First-principles data

formula & space group & case & method & remark & result \\
\hline
Ga$_4$TiO$_8$ & No. 12 & substitutional niobium on the titanium site & r2SCAN with HSE06 band edges & further charges may be stable & (+1/0) CTL above the VBM 3.39 eV; (+1/0) CTL below the CBM 0.87 eV \\
wurtzite GaN & P63mc & Li on Ga's site next to S on N's site & HSE06 & - & (+1/0) CTL above the VBM 0.35 eV; (+1/0) CTL below the CBM 2.85 eV; (0/−1) CTL above the VBM 0.79 eV; (0/−1) CTL below the CBM 2.41 eV \\
germanium monosulfide & No. 11 & substitutional gallium on the germanium site & r2SCAN+rVV10 with HSE06 band edges & The perfect crystal gains by a distortion that a defect or a carrier set off in another calculation, so it is probably unstable at 0 K, and these numbers are for the undistorted form & (0/−1) CTL above the VBM 0.05 eV; (0/−1) CTL below the CBM 0.42 eV \\
Ba$_2$VN$_3$ & No. 64 & substitutional nickel on the vanadium site & r2SCAN with HSE06 band edges & - & (−2/−3) CTL above the VBM 2.24 eV \\
3R-molybdenum ditelluride & - & substitutional antimony on the tellurium site, site 3a: 0 0 0.42 & r2SCAN+rVV10 with HSE06 band edges & - & (0/−1) CTL above the VBM 0.08 eV; (0/−1) CTL below the CBM 1.17 eV \\
stannite-type CZTSe & - & vacant copper site & HSE06 & - & (0/−1) CTL above the VBM 0.05 eV; (0/−1) CTL below the CBM 0.56 eV \\
B3 beryllium selenide & - & substitutional vanadium on the beryllium site & r2SCAN with HSE06 band edges & - & (+1/0) CTL above the VBM 1.70 eV; (+1/0) CTL below the CBM 1.79 eV; (0/−1) CTL above the VBM 3.42 eV; (0/−1) CTL below the CBM 0.07 eV \\
Na$_3$SbO$_3$ & No. 217 & substitutional chromium on the antimony site & r2SCAN with HSE06 band edges & - & (+1/0) CTL above the VBM 1.21 eV; (+1/0) CTL below the CBM 2.88 eV; (0/−1) CTL above the VBM 3.23 eV; (0/−1) CTL below the CBM 0.85 eV \\
4H-silicon carbide & No. 186 & substitutional boron on the carbon site next to interstitial hydrogen & r2SCAN & - & (0/−2) CTL above the VBM 2.45 eV \\
Cu2Ga2TeS3 & C2 & Cu vacancy & HSE06 & - & (0/−1) CTL above the VBM 0.05 eV; (0/−1) CTL below the CBM 1.72 eV \\
matlockite-type strontium fluorochloride & No. 129 & vacant fluorine site & DD-RSH-CAM & - & (+1/0) CTL above the VBM 6.72 eV; (+1/0) CTL below the CBM 2.69 eV; (0/−1) CTL above the VBM 8.25 eV; (0/−1) CTL below the CBM 1.16 eV \\
P$_2$Te$_2$O$_9$ & No. 9 & substitutional sulfur on the oxygen site, site 4a: 0.48 0.11 0.39 & r2SCAN with HSE06 band edges & further charges may be stable & (+2/0) CTL above the VBM 1.59 eV; (+2/0) CTL below the CBM 3.48 eV \\
La$_3$ZnGaSe$_7$ & No. 173 & antisite zinc on the gallium sublattice & r2SCAN+rVV10 with HSE06 band edges & - & (+1/−1) CTL above the VBM 0.26 eV; (+1/−1) CTL below the CBM 2.20 eV \\
C$_{14}$H$_{14}$N$_{12}$O$_6$Zn & No. 2 & substitutional sulfur on the oxygen site, 2i position, fractional coordinates 0.06, 0.77, 0.06 & HSE06 & - & (+1/0) CTL above the VBM 0.35 eV; (+1/0) CTL below the CBM 3.79 eV \\
monoclinic hafnium oxide & No. 14 & substitutional carbon on the oxygen site next to substitutional silicon on the hafnium site & HSE06 & C_O–Si_Hf(+6) has rearranged away from the named sites; C_O–Si_Hf(+6) may not be converged & (+6/+4) CTL above the VBM 1.88 eV; (+6/+4) CTL below the CBM 3.80 eV \\
MgBeSn$_2$As$_4$ & No. 82 & substitutional samarium on the magnesium site & HSE06 & 4f levels left out & (+1/0) CTL above the VBM 1.26 eV; (+1/0) CTL below the CBM 0.01 eV \\